| Compound | Symmetry | Functional | Result |
|---|---|---|---|
| Sc2ZnSiO6 | R3 | PBEsol | unit cell volume (hexagonal axes, Z = 3) 322.9 Å³ |
| V4NiAs | P4/mcc | PBE | cell volume (Z = 2) 162.2 Å³ |
| Si3P4 | Pnma | r²SCAN+rVV10 | cell volume 577.1 Å³; number of atoms in the cell 28 |
| BaLaFe2O6 | Fm-3m | r²SCAN+U | cell volume V (Z = 4) 487.6 Å³ |
| SiO2 | P213 | PBEsol | unit cell volume 369.3 Å³; number of atoms in the cell 24 |
| Zr2RuZn | P4/mmm | PBEsol | volume of the unit cell 69.58 Å³; number of atoms in the cell 4; volume per atom 17.39 Å³ |
| CuAlSeS | Cm | PBEsol | cell volume (24 atoms) 475.0 Å³ |
| CuSnO2 | C2/m | r²SCAN+D3(BJ) | conventional cell volume 264.0 Å³; number of atoms in the cell 16 |
| Er2MgSe4 spinel | - | r²SCAN+rVV10 | unit-cell volume (Z = 8) 1518 Å³; volume per atom 27.10 Å³ |
| Ti6Pd5Au | Immm | r²SCAN | volume of the conventional unit cell (24 atoms) 375.4 Å³; volume per atom 15.64 Å³ |
| LiBiNb2O6 | P4/mmm | r²SCAN | conventional cell volume 128.5 Å³; number of atoms in the cell 10; volume per atom 12.85 Å³ |
| Al2B2P3N | P3m1 | PET-OMat-S (machine-learned potential) | conventional cell volume (8 atoms) 108.7 Å³ |
| Sc3Ga | P63/mmc | r²SCAN | unit-cell volume (8 atoms) 168.6 Å³; volume per atom 21.08 Å³ |
| anti-PbCl2-type Cs2Se | - | vdW-DF-cx | unit cell volume 508.2 Å³; number of atoms in the cell 12 |
| γ-P3N5 | Imm2 | r²SCAN | conventional cell volume 149.9 Å³; number of atoms in the cell 16 |
| Na4AgI5 | Immm | rev-vdW-DF2 | cell volume V (20 atoms) 640.7 Å³; volume per atom 32.04 Å³ |
| SbPO4 | P21/m | r²SCAN+rVV10 | cell volume 161.4 Å³; number of atoms in the cell 12 |
| SnC | P63mc | PET-OMAD-S (machine-learned potential) | unit-cell volume 255.0 Å³; number of atoms in the cell 16 |
| SrTiO3 | R-3 | rigid-ion Morse (force field) | unit cell volume (hexagonal axes, Z = 6) 410.8 Å³ |
| rhombohedral Bi | R-3m | r²SCAN | volume of the conventional unit cell (hexagonal axes) 220.2 Å³; number of atoms in the cell 6 |
| CsFe4Te4 | Pmmm | r²SCAN | unit-cell volume 573.5 Å³; number of atoms in the cell 18 |
| MnCo4Ga2Al | I4/mmm | r²SCAN | unit cell volume 184.2 Å³; number of formula units Z 2; volume per atom 11.51 Å³ |
| Sc3B5N8 | C2 | PBE | unit-cell volume (32 atoms) 329.1 Å³; volume per atom 10.28 Å³ |
| defect chalcopyrite CdGa2Se4 | I-4 | optB86b-vdW | volume of the unit cell (14 atoms) 361.5 Å³ |
| MgSb2 | Amm2 | PBEsol | unit cell volume 308.6 Å³; number of atoms in the cell 12 |
| La5V2O12 | C2/m | HSE06 | unit cell volume 559.4 Å³; number of atoms in the cell 38 |
| LiErP4O12 | C2/c | r²SCAN | cell volume (72 atoms) 871.9 Å³ |
| Co2Al2Ge | P-3m1 | TM | conventional cell volume 65.64 Å³; number of atoms in the cell 5 |
| InRuSn4 | I4/mcm | PBEsol | unit cell volume (24 atoms) 554.3 Å³; volume per atom 23.10 Å³ |
| Zn4Hg2Se2TeS3 | C2 | SevenNet-0 (machine-learned potential) | cell volume V (24 atoms) 601.4 Å³; volume per atom 25.06 Å³ |
| Ba4AsP | P4/mmm | MACE-MPA-0 (machine-learned potential) | cell volume V 236.1 Å³; number of formula units Z 1 |
| rhombohedral CsGeI3 | - | revPBE+D3 | unit cell volume (hexagonal axes, Z = 3) 634.9 Å³ |